First-principles data

Within r²SCAN+U, Ba3NiSb2O9 in P63/mmc (at 300 K) is found to have a κL along a of 2.4 W/(m·K), a κL along b of 2.4 W/(m·K) and a lattice thermal conductivity along the c axis of 2.6 W/(m·K).
Within PBEsol, ordered Sb1.5P0.5As2Ga in No. 44 is found to have a density of electronic states g(E) within roughly 0.2 eV on either side of the Fermi level of 0.328 states/eV per atom.
Within HSE06+D3(BJ), a 2D slab of ordered GaSe0.5S0.5 in No. 10 (2-layer slab) is found to have a calculated lowest direct bandgap of 2.615 eV and a hole effective mass (harmonic mean over directions) of 3.813 m0.
Within r2SCAN, epsilon-H2Zr is found to have a dimensionless electron–phonon coupling (EPC) strength λ of 0.22, a percentage of the electron-phonon coupling constant λ from the three lowest branches of 84 %, a superconducting Tc of 0.00 K, an anisotropic Tc of 0.00 K, a phonon-enhanced Sommerfeld coefficient of 1.5 mJ/(K² mol of formula units) and a N(EF) for both spins of 0.18 per eV per atom.
Within r²SCAN+rVV10, a film of cubic iridium(100) on cubic SnF3(100) is found to have a minimum distance across the interface d_min of 2.15 Å and an interfacial dipole of -1.34 eV.
Within r²SCAN+rVV10, a film of cubic Sc4C3(100) on tetragonal Zr3GeO8(001) is found to have a minimum distance across the interface d_min of 1.99 Å.
Within r2SCAN, Er2MgSi2 (erbium magnesium silicide) in No. 127 is found to have a bulk modulus B0 of 86 GPa.
Within r2SCAN, intermetallic Zr3Tc2Cu in No. 123 is found to have a mean ε2 over 800–2500 nm (interband only, no Drude term) of 23.